Ag2SnTiS4 in Pmn2_1, #31 | HSE06 | unit-cell volume (16 atoms): 390.7 Å³
SnSi4C5 in I-4m2, #119 | PBEsol | unit-cell volume: 227.3 Å³ | number of atoms in the cell: 20
MgZrO3 in Pnma | MACE-MPA-0 (machine-learned potential) | unit-cell volume (20 atoms): 237.2 Å³ | volume per atom: 11.86 Å³
tetragonal strontium stannate | PBEsol | unit-cell volume (20 atoms): 265.3 Å³
BaGeO2 in P-1 | r²SCAN | unit-cell volume: 1467 Å³ | number of atoms in the cell: 80
Zn3CdSb4P4 in P1 | MACE-MPA-0 (machine-learned potential) | unit-cell volume: 297.6 Å³ | number of formula units Z: 1
K2SiO3 in P21/c | rVV10 | unit-cell volume (72 atoms): 1208 Å³ | volume per atom: 16.78 Å³
FeGa2 in P4/mmm, #123 | r²SCAN | unit-cell volume (3 atoms): 46.71 Å³
Ni2Si in Fm-3m | r2SCAN+rVV10 | unit-cell volume (Z = 4): 144.6 Å³
GeSn5N8 in F-43m, #216 | PET-OMAD-S (machine-learned potential) | unit-cell volume: 707.6 Å³ | number of formula units Z: 4
Rb2LiCoF6 in P-3m1, #164 | r2SCAN+U | unit-cell volume (10 atoms): 145.2 Å³
stillwellite-type barium borophosphate | HSE06 | unit-cell volume (Z = 3): 309.4 Å³
BaIn2H2 in P-3m1, #164 | HSE06 | unit-cell volume: 106.4 Å³ | number of formula units Z: 1 | volume per atom: 21.27 Å³
HfTi5N6 in P2/m, #10 | PBEsol | unit-cell volume (Z = 1): 116.2 Å³
2H-tungsten diselenide | r2SCAN+rVV10 | unit-cell volume: 124.1 Å³ | number of formula units Z: 2
RbKNa2Se2 in P4mm | r²SCAN | unit-cell volume: 179.6 Å³ | number of formula units Z: 1 | volume per atom: 29.93 Å³
La3Sc2AlO9 in C2/c, #15 | SCAN | unit-cell volume (Z = 4): 744.0 Å³ | volume per atom: 12.40 Å³
RuCoAl2 in I41/amd | PBEsol | unit-cell volume (Z = 8): 393.7 Å³
Lu2WO6 in I-42m | HSE06 | unit-cell volume: 246.0 Å³ | number of formula units Z: 2 | volume per atom: 13.67 Å³
NaLiH2 in P4/mmm, #123 | r2SCAN+D3(BJ)-ATM | unit-cell volume: 43.69 Å³ | number of formula units Z: 1
ZrNi4Au4 in I4/mmm | PBEsol | unit-cell volume (18 atoms): 260.2 Å³ | volume per atom: 14.45 Å³
Co5Ni in P2/m, #10 | SevenNet-l3i5 (machine-learned potential) | unit-cell volume: 65.13 Å³ | number of formula units Z: 1
CoCuTi2 in Imm2 | PBEsol | unit-cell volume: 106.5 Å³ | number of formula units Z: 2
lithium indium diselenide in P-4m2, #115 | vdW-DF-C09 | unit-cell volume (4 atoms): 104.2 Å³
RuCo2Si4 in R-3m, #166 | LDA | unit-cell volume (hexagonal axes, 21 atoms): 266.4 Å³
Co7Sb2O12 in C2 | r2SCAN+U | unit-cell volume: 955.9 Å³ | number of atoms in the cell: 84 | volume per atom: 11.38 Å³
RbPtWO6 in Imma | r²SCAN | unit-cell volume (36 atoms): 528.8 Å³ | volume per atom: 14.69 Å³
B2 KCl in Pm-3m | PBE | unit-cell volume: 55.65 Å³ | number of formula units Z: 1
Sr2MgPtO6 in Fm-3m, #225 | r²SCAN | unit-cell volume (Z = 4): 491.2 Å³
AgCoP2Se6 in P-31c, #163 | r2SCAN+rVV10 | unit-cell volume: 453.0 Å³ | number of atoms in the cell: 20
Tl2SnSe4 in Ama2 | r²SCAN | unit-cell volume: 925.7 Å³ | number of formula units Z: 4 | volume per atom: 33.06 Å³
NbMoS3 in P2_1/m, #11 | r²SCAN | unit-cell volume (Z = 2): 173.7 Å³